r²SCAN+U run on W₂CrLiO₈ (C2/c) finished: effective mass of electrons = 3.60 m₀
r²SCAN shifted to the HSE06 gap run on SnHfF₆ (C2/m) finished: static refractive index n(0) = 1.53, high-frequency relative permittivity = 2.33, refractive index at 589 nm = 1.55, long-wavelength refractive-index anisotropy = 0.001, birefringence value (Δn) at λ = 589 nm = 0.001, Abbe number Vd = 35
r²SCAN+rVV10 run on LiPb(01-12)/AuSn₄(110) finished: work per unit area to separate the interface into two free surfaces = 0.98 J m⁻², shortest film–substrate distance = 2.66 Å, Φ(LiPb) − Φ(AuSn₄) = -0.69 eV
r2SCAN run on Au₂Ag₃Mg₂ (C2/m) finished: Ag 4d contribution to N(EF) in states per eV per Ag atom = 0.033, Au 5d contribution to N(EF) in states per eV per Au atom = 0.047
r2SCAN run on Ru₂GdGe₂ (I4/mmm) finished: ratio of absorption cross-section to particle volume for a small sphere suspended in water at wavelengths of 400 to 700 nm = 16 μm²/μm³, ratio of absorption cross-section to particle volume for a small sphere suspended in water at wavelengths of 700 to 1350 nm = 7.6 μm²/μm³
r²SCAN+U run on spinel CrLiGeO₄ (Imma) finished: absolute value of eQV_zz/h at the chromium nucleus = 8.99 MHz, highest-frequency Cr NQR line = 4.79 MHz, Vzz at the Ge nucleus = -5.39 ×10²¹ V/m², electric field gradient asymmetry η at the germanium nucleus = 0.63, absolute value of eQV_zz/h at the germanium nucleus = 25.5 MHz, highest-frequency Ge NQR line = 4.12 MHz
r²SCAN + SOC run on tetragonal double perovskite GaSr₂SbO₆, free holes finished: peak thermoelectric power factor per relaxation time at room temperature = 30 ×10¹⁰ W/(m K² s), peak thermoelectric power factor per relaxation time at 600 K = 56 ×10¹⁰ W/(m K² s), peak thermoelectric power factor per relaxation time at 900 K = 67 ×10¹⁰ W/(m K² s)
HSE06 + SOC run on Si0.125Ge0.78125Sn0.09375/Ge on Ge(001) finished: electron barrier from Si₀.₁₂₅Ge₀.₇₈₁₂₅Sn₀.₀₉₃₇₅ into Ge = -0.012 eV, hole barrier from Si₀.₁₂₅Ge₀.₇₈₁₂₅Sn₀.₀₉₃₇₅ into Ge = 0.081 eV, theoretical band gap of Si₀.₁₂₅Ge₀.₇₈₁₂₅Sn₀.₀₉₃₇₅ = 0.646 eV, theoretical band gap of Ge = 0.716 eV
r2SCAN run on ZnCu₁₀ (C2/m) finished: ratio of absorption cross-section to particle volume for a small sphere suspended in water at wavelengths of 400 to 700 nm = 29 μm²/μm³, ratio of absorption cross-section to particle volume for a small sphere suspended in water at wavelengths of 700 to 1350 nm = 0.70 μm²/μm³
r²SCAN+rVV10 run on MoSi₂(110)/MgTiO₃(0001) (remark: this method failed a lab check: work of separation) finished: work per unit area to separate the interface into two free surfaces = 0.771 J m⁻²
PBEsol run on (10-10)-oriented Zn₃NiZr₂ surface (P6₃/mmc), 13.2 Å slab finished: electronic density of states near the Fermi level (within about 0.2 eV) = 0.996 states/eV per atom
r2SCAN run on Y2Fe2RhIr2B4 (Fmmm) finished: CIELAB lightness L* = 75, redness (a*) = 0.00, b* = 5, colour coordinate C* (CIELAB) = 5
r²SCAN+rVV10 run on FrRb3S2 (P-4m2) finished: m* of holes parallel to the (001) plane = 3.1 m₀, hole eff. mass (c direction) = 1.7 m₀
r²SCAN+rVV10 run on C₁₀H₁₆N₁₀OS₂ (P-1) finished: mean atoms-in-molecules (AIM) basin volume for C = 8.8 Å³, mean atoms-in-molecules (AIM) basin volume for H = 4.1 Å³, mean atoms-in-molecules (AIM) basin volume for O = 19.4 Å³, mean atoms-in-molecules (AIM) basin volume for N = 14.6 Å³, mean atoms-in-molecules (AIM) basin volume for S = 30.4 Å³
MACE-MPA-0 (machine-learned potential) run on Co2PtCu4 (P1) finished: formation enthalpy = 0.04 eV/atom
r²SCAN with HSE06 band edges run on yttrium gallium garnet (Ga₅Y₃O₁₂), vacancy on the gallium sublattice, 24d site (0.38, 0, 0.25) finished: number of unpaired electrons (q = -2) = 1, number of unpaired electrons (q = -3) = 0.00